DFT (r2SCAN) gives Ni$_4$ErAs$_2$ in P4$_2$/mnm, No. 136 a volume of the conventional unit cell (14 atoms) of 191.5 Å³ and a volume per atom of 13.68 Å³. r2SCAN+rVV10 gives WMo3S8 in Pmm2 a conventional cell volume of 217.0 Å³ and a number of formula units Z of 1. DFT (r2SCAN) gives PdRhZr$_4$ in Cmmm, No. 65 a unit cell volume (Z = 2) of 235.7 Å³. BLYP gives Zn$_2$Ge$_2$As$_3$P in C2, No. 5 a cell volume V (16 atoms) of 394.2 Å³ and a volume per atom of 24.64 Å³. LAK gives rocksalt YbSe a volume of the conventional unit cell of 206.6 Å³ and a number of atoms in the cell of 8. PET-OMat-S (machine-learned potential) predicts that Cd$_5$ZnSe$_6$ in C2, No. 5 has a cell volume V (Z = 2) of 613.9 Å³. r2SCAN+rVV10 predicts that CsBaAs in Pnma has a cell volume V of 483.5 Å³ and a number of atoms in the cell of 12. DFT (PBEsol) predicts that Co3Si2Ge in P-3m1 has a volume of the conventional unit cell (Z = 1) of 65.69 Å³. MACE-MPA-0 (machine-learned potential) gives Os$_3$Ge in P6$_3$/mmc, No. 194 a volume of the conventional unit cell of 113.2 Å³, a number of formula units Z of 2 and a volume per atom of 14.15 Å³. SevenNet-0 (machine-learned potential) gives inverse perovskite AuRb$_3$O a volume of the unit cell (Z = 1) of 176.2 Å³ and a volume per atom of 35.24 Å³. DFT (r2SCAN) gives Pd$_6$Mn$_2$B in P4/mmm, No. 123 a volume of the conventional unit cell of 129.3 Å³ and a number of formula units Z of 1. PET-MAD-S 1.6 (machine-learned potential) predicts that cubic SrF$_2$ in Fm-3m, No. 225 has a cell volume of 194.6 Å³ and a number of formula units Z of 4. DFT (PBEsol) gives NiZrCo$_6$Ge$_5$ in P-6m2, No. 187 a cell volume V (Z = 1) of 163.6 Å³. DFT (r2SCAN) gives Mn$_4$La$_5$Si$_4$H$_6$ in I4/mmm, No. 139 a unit cell volume (Z = 2) of 646.4 Å³. optB86b-vdW gives PdPtI4 in P-1 a unit cell volume (12 atoms) of 391.7 Å³. MACE-MPA-0 (machine-learned potential) gives SnZnAg$_2$O$_4$ in P-3m1, No. 164 a conventional cell volume (Z = 1) of 116.2 Å³ and a volume per atom of 14.52 Å³.